{"compound": "MgAuZn", "space_group": "P-62m", "method": "r2SCAN", "mean Bader charge (Mg) [e]": 1.60, "mean Bader charge (Au) [e]": -1.79, "mean Bader charge (Zn) [e]": 0.19}
{"compound": "KPuVO5", "space_group": "C2/c", "method": "r²SCAN+U", "mean Bader charge (K) [e]": 0.87, "mean Bader charge (Pu) [e]": 2.51, "mean Bader charge (V) [e]": 2.29, "mean Bader charge (O) [e]": -1.13}
{"compound": "GeClF", "space_group": "P1", "method": "r²SCAN+rVV10", "mean Bader charge (Ge) [e]": 1.37, "mean Bader charge (Cl) [e]": -0.60, "mean Bader charge (F) [e]": -0.76}
{"compound": "ScNbRh2", "space_group": "P4/mmm", "method": "r2SCAN", "mean Bader charge (Sc) [e]": 1.54, "mean Bader charge (Nb) [e]": 1.12, "mean Bader charge (Rh) [e]": -1.33}
{"compound": "Mn3P", "space_group": "I-4", "method": "r2SCAN", "mean Bader charge (Mn) [e]": 0.45, "mean Bader charge (P) [e]": -1.35}
{"compound": "Ba2BiRuO6", "space_group": "Fm-3m", "method": "r2SCAN", "mean Bader charge (Ba) [e]": 1.60, "mean Bader charge (Bi) [e]": 2.00, "mean Bader charge (Ru) [e]": 2.11, "mean Bader charge (O) [e]": -1.22}
{"compound": "LaPtCuIn2", "space_group": "P4/nmm", "method": "r2SCAN", "mean Bader charge (La) [e]": 1.64, "mean Bader charge (Pt) [e]": -1.53, "mean Bader charge (Cu) [e]": -0.47, "mean Bader charge (In) [e]": 0.18}
{"compound": "Nb12RuAu3", "space_group": "Pmmm", "method": "r2SCAN", "mean Bader charge (Nb) [e]": 0.60, "mean Bader charge (Ru) [e]": -1.70, "mean Bader charge (Au) [e]": -1.82}
{"compound": "LaBi2O4At", "space_group": "P4/mmm", "method": "r2SCAN", "mean Bader charge (La) [e]": 2.19, "mean Bader charge (Bi) [e]": 1.80, "mean Bader charge (O) [e]": -1.30, "mean Bader charge (At) [e]": -0.58}
{"compound": "KCd(OCN)3", "space_group": "Pnma", "method": "r2SCAN", "mean Bader charge (K) [e]": 0.90, "mean Bader charge (Cd) [e]": 1.35, "mean Bader charge (C) [e]": 2.04, "mean Bader charge (O) [e]": -1.26, "mean Bader charge (N) [e]": -1.52}
{"compound": "BiAuTe2", "space_group": "R-3m", "method": "r²SCAN+rVV10", "mean Bader charge (Bi) [e]": 0.86, "mean Bader charge (Au) [e]": -0.14, "mean Bader charge (Te) [e]": -0.36}
{"compound": "Hf3NiP2", "space_group": "Pnma", "method": "r2SCAN", "mean Bader charge (Hf) [e]": 1.38, "mean Bader charge (Ni) [e]": -0.76, "mean Bader charge (P) [e]": -1.68}